Calculated properties

We ran PET-OMAD-S+D3(BJ) (machine-learned potential) on a sheet of YBi2SbS6 (space group Cm) (2 layers) and found that its cleavage energy is 0.53 J/m².